Ni$_{2}$PtUO$_{8}$ (#65) / r²SCAN / T$_{Curie}$: 303 K / mean-field transition temperature T$_{MF}$: 455 K / θ$_{CW}$: 455 K / total magnon bandwidth W$_{mag}$: 210 meV
NaLiMnCl$_{6}$ (#149) / r²SCAN+U / T$_{Curie}$: 9.9 K / mean-field transition temperature T$_{MF}$: 15 K / θ$_{CW}$: 15 K / total magnon bandwidth W$_{mag}$: 4.1 meV / spin-wave stiffness coefficient: 11 meV Å² / exchange stiffness constant A$_{ex}$: 0.06 pJ/m
MnVO$_{3}$ (#63) / r²SCAN+U / T$_{Curie}$: 73 K / mean-field transition temperature T$_{MF}$: 155 K / θ$_{CW}$: 18 K / total magnon bandwidth W$_{mag}$: 135 meV / spin-wave stiffness coefficient: 29 meV Å² / exchange stiffness constant A$_{ex}$: 0.93 pJ/m [measured: MnVO3 (MnVO3 II, orthorhombic distorted perovskite, Pnma): Curie-Weiss temperature -250 K (Curie-Weiss fit above 100 K); MnVO3 (triclinic ilmenite (phase I), P-1): Curie temperature 70 K]
ZrRu$_{2}$Zn (#123) / r²SCAN / T$_{Curie}$: 111 K / mean-field transition temperature T$_{MF}$: 135 K / θ$_{CW}$: 135 K / total magnon bandwidth W$_{mag}$: 398 meV
V$_{2}$OF$_{5}$ (#1) / r²SCAN+U / T$_{Curie}$: 30 K / mean-field transition temperature T$_{MF}$: 253 K / θ$_{CW}$: 194 K / total magnon bandwidth W$_{mag}$: 194 meV
rutile-like cobalt dicyanamide / r²SCAN / T$_{Curie}$: 25 K / mean-field transition temperature T$_{MF}$: 33 K / θ$_{CW}$: 33 K / total magnon bandwidth W$_{mag}$: 12 meV / spin-wave stiffness coefficient: 32 meV Å² / exchange stiffness constant A$_{ex}$: 0.25 pJ/m
Cs$_{3}$CrF$_{7}$ (#55) / r²SCAN+U / T$_{Curie}$: 0.45 K / mean-field transition temperature T$_{MF}$: 0.64 K / θ$_{CW}$: 0.64 K / total magnon bandwidth W$_{mag}$: 0.32 meV / spin-wave stiffness coefficient: 0.98 meV Å² / exchange stiffness constant A$_{ex}$: 0.00 pJ/m
Rb$_{2}$NaCrO$_{4}$ (#4) / r²SCAN+U / T$_{Curie}$: 8.8 K / mean-field transition temperature T$_{MF}$: 12 K / θ$_{CW}$: 12 K / total magnon bandwidth W$_{mag}$: 9.1 meV / spin-wave stiffness coefficient: 28 meV Å² / exchange stiffness constant A$_{ex}$: 0.08 pJ/m
Sr$_{2}$ScTiO$_{6}$ (#12) / r²SCAN / T$_{Curie}$: 137 K / mean-field transition temperature T$_{MF}$: 188 K / θ$_{CW}$: 187 K / total magnon bandwidth W$_{mag}$: 928 meV